DFT results

r2SCAN predicts that RhAl6 in Cmcm has a Rh 4d projected DOS at the Fermi level (states/eV per Rh atom) of 0.36 and an Al 3p projected DOS at the Fermi level (states/eV per Al atom) of 0.20.
r2SCAN+rVV10 gives Ba2ScPuS6 in P21/c a number of electrons in occupied 5p states per Ba atom of 6.0, a Ba 5p-band center vs. VBM (occupied states) of -11.79 eV, a number of electrons in occupied 3d states per Sc atom of 1.7, a number of electrons in occupied 6d states per Pu atom of 2.8, a number of electrons in occupied 5f states per Pu atom of 5.0 and a Pu 5f-band center vs. VBM (occupied states) of -1.39 eV.
r2SCAN gives rhombohedral Al1 Ca1 F14 Mg3 Na3 in R-3m, no. 166 an n-type DOS effective mass of 0.56 m0, a N_c at room temperature of 1.1e+19 cm^-3, an energy separation between the two lowest conduction bands of 2.01 eV, a hole effective mass of 27 m0, a valence band DOS mass of 19 m0 and a hole effective density of states (Nv) at room temperature of 2.1e+21 cm^-3.
r2SCAN gives monoclinic Cu1 O8 Tc2 Tl1 in C2/m, no. 12 a shear modulus G of 13.0 GPa, a Young's modulus of 32.7 GPa, a Poisson's ratio σ of 0.26, a D_calc of 5.02 g cm⁻³, a bulk modulus B of 18.4 GPa and a universal anisotropy index A^U of 1.4.
r2SCAN predicts that monoclinic Nd(SO₄)(OH) (neodymium hydroxide sulfate) in P2₁/c, no. 14 has a shortest H–O bond length of 0.97 Å, a shortest S–O bond length of 1.46 Å and a shortest Nd–O bond length of 2.39 Å.
r2SCAN predicts that cubic B4 O12 Si3 in I-43d, no. 220 has a formation energy of -2.74 eV/atom.
r2SCAN+rVV10 with HSE06 band edges predicts that Zn vacancy in CdZnSe2 in P-4m2 (remark: further charges may be stable) has an unpaired-electron count n_unp at a net charge of +2 of 0.00, an unpaired-electron count n_unp at a net charge of -1 of 1 and an unpaired-electron count n_unp at a net charge of -2 of 0.00.
r2SCAN predicts that tetragonal In8 La2 Ni1 in P4/mmm, no. 123 has a formation energy of -0.48 eV/atom.
r2SCAN+rVV10 gives ilmenite-type magnesium metagermanate in R-3, no. 148 an orientationally averaged effective hole mass (harmonic average) of 1.922 m0.
r2SCAN predicts that V4FeRu3 in Pmmm has an interband ε_2 at 3 eV of 32 and an interband ε_2 at 5 eV of 12.
HSE06 predicts that tetragonal ordered Sr₀.₇₅Ca₀.₂₅Br₂ in I4/mmm, no. 139 (+3% [001] uniaxial strain, lateral dimensions fixed) has a lowest zone-centre optic mode frequency (negative when imaginary) of -32.03 cm^-1.
r2SCAN predicts that monoclinic H4 Lu1 N1 O7 P2 in P2₁/c, no. 14 has a m_e* of 0.55 m0.
r2SCAN predicts that orthorhombic Ni1 W3 in Cmmm, no. 65 has a total magnetic moment per atom of 0.00 μB/atom.
r2SCAN predicts that orthorhombic Ba1 Ge2 Rh2 in Fddd, no. 70 has a real part of the dielectric constant at a wavelength of 633 nm of 1.3 and a dielectric loss factor ε″ at 633 nm wavelength of 12.
r2SCAN gives Ca3Mg7Ir4 in C2/m a reflection dip wavelength λ_dip of 420 nm and a reflectivity at the dip wavelength of 55 %.
r2SCAN gives PrNi2Sb2 in I4/mmm a formation energy of -0.65 eV/atom.